Formula	Space group	Case	Method	Largest displacement magnitude among host-lattice atoms [angstrom]
monoclinic HLaS₂	P2₁/m	neutral xenon interstitial (Xeᵢ), supercell size: 32 atoms	DFT (r2SCAN)	2.617
In4N3P	P3m1	neutral In vacancy (site 2 of 4), 32-atom cell	DFT (r2SCAN)	0.292
monoclinic IrMgO₄	P2₁/c	neutral oxygen interstitial (Oᵢ), supercell size: 24 atoms	DFT (r2SCAN)	0.278